Calculated properties

Compound  Space group  Method  Result
Y2RhGa8  P4/mmm  r²SCAN  number of electrons in occupied 4d states per Y atom 2.5; yttrium 4d band centre (filled states only, Fermi level at zero) -2.84 eV; number of electrons in occupied 4d states per Rh atom 8.4; rhodium 4d band centre (filled states only, Fermi level at zero) -3.23 eV; number of electrons in occupied 4s states per Ga atom 1.1; gallium 4s band centre (filled states only, Fermi level at zero) -6.45 eV
AgCoTeO6  Cc  r2SCAN+U  number of electrons in occupied 4d states per Ag atom 9.4; occupied Ag 4d band centre relative to the VBM -2.71 eV; number of electrons in occupied 3d states per Co atom 6.9; occupied Co 3d band centre relative to the VBM -3.68 eV; number of electrons in occupied 5s states per Te atom 0.7; occupied Te 5s band centre relative to the VBM -9.90 eV
α-iron(III) oxide-hydroxide  -  r2SCAN+U  number of electrons in occupied 3d states per Fe atom 5.6; occupied Fe 3d band centre relative to the VBM -5.71 eV; number of electrons in occupied 2p states per O atom 5.2; occupied O 2p band centre relative to the VBM -3.31 eV; number of electrons in occupied 1s states per H atom 0.3; occupied H 1s band centre relative to the VBM -6.59 eV
Ag4Al7  Cm  r²SCAN  number of electrons in occupied 4d states per Ag atom 9.7; silver 4d band centre (filled states only, Fermi level at zero) -5.87 eV; number of electrons in occupied 3p states per Al atom 2.3; aluminum 3p band centre (filled states only, Fermi level at zero) -4.32 eV
La2AgZn2  C2/m  r²SCAN  number of electrons in occupied 3d states per Zn atom 9.9; zinc 3d band centre (filled states only, Fermi level at zero) -7.31 eV
Sr2MnRh4Sn3  P-4m2  r²SCAN  number of electrons in occupied 3d states per Mn atom 5.5; manganese 3d band centre (filled states only, Fermi level at zero) -3.14 eV; number of electrons in occupied 4d states per Rh atom 8.6; rhodium 4d band centre (filled states only, Fermi level at zero) -2.34 eV; number of electrons in occupied 5s states per Sn atom 1.5; tin 5s band centre (filled states only, Fermi level at zero) -7.90 eV
TiRh6Ir  Fm-3m  r²SCAN  number of electrons in occupied 3d states per Ti atom 2.7; titanium 3d band centre (filled states only, Fermi level at zero) -2.76 eV; number of electrons in occupied 4d states per Rh atom 8.2; rhodium 4d band centre (filled states only, Fermi level at zero) -3.12 eV; number of electrons in occupied 5d states per Ir atom 7.8; iridium 5d band centre (filled states only, Fermi level at zero) -3.60 eV
PaTcPO  P4/nmm  r²SCAN  number of electrons in occupied 6d states per Pa atom 2.1; protactinium 6d band centre (filled states only, Fermi level at zero) -4.75 eV; number of electrons in occupied 5f states per Pa atom 1.8; protactinium 5f band centre (filled states only, Fermi level at zero) -1.92 eV; number of electrons in occupied 4d states per Tc atom 6.3; technetium 4d band centre (filled states only, Fermi level at zero) -2.72 eV
C16H13N3O  Pc  r2SCAN+rVV10  number of electrons in occupied 2p states per C atom 2.8; occupied C 2p band centre relative to the VBM -4.96 eV; number of electrons in occupied 1s states per H atom 0.7; occupied H 1s band centre relative to the VBM -6.16 eV; number of electrons in occupied 2p states per O atom 4.7; occupied O 2p band centre relative to the VBM -3.45 eV
CsNaHgSe  P4/nmm  r2SCAN+rVV10  number of electrons in occupied 5p states per Cs atom 6.0; occupied Cs 5p band centre relative to the VBM -8.39 eV; number of electrons in occupied 5d states per Hg atom 10; occupied Hg 5d band centre relative to the VBM -6.98 eV; number of electrons in occupied 4p states per Se atom 5.4; occupied Se 4p band centre relative to the VBM -0.60 eV
ScPa3N6  Cmc21  r²SCAN  number of electrons in occupied 3d states per Sc atom 1.4; occupied Sc 3d band centre relative to the VBM -2.26 eV; number of electrons in occupied 6d states per Pa atom 1.9; occupied Pa 6d band centre relative to the VBM -3.08 eV; number of electrons in occupied 5f states per Pa atom 1.5; occupied Pa 5f band centre relative to the VBM -1.59 eV
Y2RhIrSi2  Pmc21  r²SCAN  number of electrons in occupied 3p states per Si atom 2.9; silicon 3p band centre (filled states only, Fermi level at zero) -3.44 eV
Sr2CePuO6  P21/c  r2SCAN+U  number of electrons in occupied 5f states per Pu atom 4.8; occupied Pu 5f band centre relative to the VBM -1.24 eV; number of electrons in occupied 2p states per O atom 4.9; occupied O 2p band centre relative to the VBM -2.52 eV
HfZrPdAu  P4mm  r²SCAN  number of electrons in occupied 5d states per Au atom 9.6; gold 5d band centre (filled states only, Fermi level at zero) -5.17 eV
Y8PdGa2  C2/m  r²SCAN  number of electrons in occupied 4d states per Y atom 2.0; yttrium 4d band centre (filled states only, Fermi level at zero) -1.32 eV; number of electrons in occupied 4d states per Pd atom 9.2; palladium 4d band centre (filled states only, Fermi level at zero) -3.62 eV; number of electrons in occupied 4s states per Ga atom 1.2; gallium 4s band centre (filled states only, Fermi level at zero) -6.31 eV
K3Ti2NbO8  P-3m1  r²SCAN  number of electrons in occupied 3p states per K atom 6.0; occupied K 3p band centre relative to the VBM -11.58 eV; number of electrons in occupied 3d states per Ti atom 2.1; occupied Ti 3d band centre relative to the VBM -2.25 eV; number of electrons in occupied 4d states per Nb atom 2.5; occupied Nb 4d band centre relative to the VBM -3.77 eV
RbMnSn2I8  P-1  r2SCAN+U+rVV10  number of electrons in occupied 5p states per Sn atom 1.7; number of electrons in occupied 5p states per I atom 5.3; occupied I 5p band centre relative to the VBM -1.91 eV
AcCuPuO6  C2  r2SCAN+U  number of electrons in occupied 3d states per Cu atom 9.2; occupied Cu 3d band centre relative to the VBM -3.25 eV; number of electrons in occupied 6d states per Ac atom 0.9; occupied Ac 6d band centre relative to the VBM -2.87 eV; number of electrons in occupied 5f states per Ac atom 0.4; occupied Ac 5f band centre relative to the VBM -2.22 eV
C7H8N2O4  P-1  r2SCAN+rVV10  number of electrons in occupied 2p states per N atom 3.6; occupied N 2p band centre relative to the VBM -6.06 eV
YRuIn2  Cmcm  r²SCAN  number of electrons in occupied 5p states per In atom 2.1; indium 5p band centre (filled states only, Fermi level at zero) -2.93 eV
LaYCo2  Amm2  r²SCAN  number of electrons in occupied 5d states per La atom 2.4; lanthanum 5d band centre (filled states only, Fermi level at zero) -1.77 eV; number of electrons in occupied 4f states per La atom 0.2; lanthanum 4f band centre (filled states only, Fermi level at zero) -1.32 eV; number of electrons in occupied 4d states per Y atom 2.0; yttrium 4d band centre (filled states only, Fermi level at zero) -1.77 eV
LaIr12B6  R-3m  r²SCAN  number of electrons in occupied 2p states per B atom 2.5; boron 2p band centre (filled states only, Fermi level at zero) -5.43 eV
IrPd2Ga2  Cmmm  r²SCAN  number of electrons in occupied 4p states per Ga atom 2.1; gallium 4p band centre (filled states only, Fermi level at zero) -4.81 eV
C8H11ClCuN2O3S  P-1  r2SCAN+rVV10  number of electrons in occupied 2p states per N atom 3.7; occupied N 2p band centre relative to the VBM -5.56 eV; number of electrons in occupied 1s states per H atom 0.7; occupied H 1s band centre relative to the VBM -6.01 eV; number of electrons in occupied 3d states per Cu atom 9.3; occupied Cu 3d band centre relative to the VBM -2.09 eV